First-principles data

Within r²SCAN, AlLi8N in P3m1 is found to have a volume of the conventional unit cell (20 atoms) of 369.4 Å³.

Within PBEsol, PtMg in P2_13 is found to have a cell volume (8 atoms) of 127.1 Å³.

Al4IrNi2Co in Pmmm was studied in r²SCAN+rVV10, where its conventional cell volume (Z = 1) equals 96.31 Å³.

Nb2AuCs2Cl5 in I4/mmm was studied in r²SCAN+rVV10, where its unit-cell volume (Z = 2) equals 529.4 Å³ and its volume per atom equals 26.47 Å³.

PbI2 in P63mc was studied in PBE+D3(BJ), where its unit cell volume equals 502.8 Å³ and its number of atoms in the cell equals 12.

Mo2LiN3 in P6_3/mcm was studied in r²SCAN, where its cell volume equals 226.8 Å³ and its number of formula units Z equals 4.

Within r²SCAN+rVV10, SrAs2P in C2/m is found to have a unit cell volume of 384.0 Å³, a number of formula units Z of 4 and a volume per atom of 24.00 Å³.

PdPt in P-6m2 was studied in SCAN+rVV10, where its unit cell volume (2 atoms) equals 29.42 Å³.